Simulation summary

formula	space group	theory	result
Ba₂PaVO₆ (barium protactinium vanadium oxide)	Fm3̄m, cubic	r2SCAN	per-atom electron population of the occupied V(3d) states 3.1; occupied V 3d band center relative to the valence band maximum -2.20 eV; per-atom electron population of the occupied O(2p) states 4.9; occupied O 2p band center relative to the valence band maximum -4.01 eV
Ca₃TeO₆	R3̄, rhombohedral	PBEsol	elastic modulus C13 58.00 GPa; elastic modulus C33 181.3 GPa; elastic modulus C44 57.11 GPa; VRH Poisson's ratio 0.271; polycrystalline longitudinal sound velocity 6.686 km s⁻¹; transverse elastic wave velocity in the polycrystal 3.749 km s⁻¹
intermetallic MgPd₃Pt₂	P3̄m1, trigonal	GAM	bulk elastic modulus 131 GPa
Sr₂IrPt₃As₄ (strontium iridium platinum arsenide)	P4̄m2, tetragonal	r2SCAN	strontium 4d density of states at the Fermi energy per eV per strontium atom 0.40; iridium 5d density of states at the Fermi energy per eV per iridium atom 1.42; platinum 5d density of states at the Fermi energy per eV per platinum atom 0.50; arsenic 4s density of states at the Fermi energy per eV per arsenic atom 0.076; arsenic 4p density of states at the Fermi energy per eV per arsenic atom 0.51
YN(100)/Y₂Si₂O₇(110) interface	-	r2SCAN+rVV10	W_sep 1.36 J/m^2; shortest distance across the interface 2.30 Å; interface dipole potential -0.769 eV
ZrNbNiSi₂ (zirconium niobium nickel silicide)	C2/m, monoclinic	r2SCAN	interband imaginary permittivity ε″ at 3 eV 16; interband imaginary permittivity ε″ at 5 eV 11
SiN2	Pa-3	r2SCAN	mean static relative permittivity εs 10.6; average polar optical phonon energy ħω_po 112 meV; average phonon energy 83 meV
C₄H₈F₂O₆Pb₂S₂	C2/c, monoclinic	r2SCAN+rVV10	average Bader volume of Pb 20.1 Å3; average Bader volume of H 7.0 Å3; average Bader volume of C 8.6 Å3; average Bader volume of O 15.4 Å3; average Bader volume of S 5.0 Å3; average Bader volume of F 13.6 Å3
TaTeCl₉	P1̄, triclinic	r2SCAN+rVV10	ratio of bulk to shear moduli (K/G) 1.82; longitudinal elastic wave velocity (vl) 2.56 km s⁻¹; transverse elastic wave velocity vt 1.44 km s⁻¹; average sound speed v_avg 1.60 km s⁻¹; ΘD 159 K; κ_min 0.33 W m-1 K-1
Tl₃I₂Br	Immm, orthorhombic	r2SCAN+rVV10	electron density-of-states effective mass 0.78 mₑ; effective density of states in the conduction band at 300 K 1.7e+19 cm⁻³; energy of the next conduction band above the lowest one 0.91 eV; hole mass 0.41 mₑ; m*_DOS,h 0.82 mₑ; effective DOS Nv (T = 300 K) 1.9e+19 cm⁻³
(H3O)F	Pnma	r2SCAN+rVV10	hole mass parallel to the c-axis 4.2 mₑ; hole eff. mass (b direction) 5.3 mₑ; hole mass along the a-axis 10 mₑ
In₂Ti₃S₈ (indium titanium sulfide)	C2/m, monoclinic	r2SCAN	bulk elastic modulus 69 GPa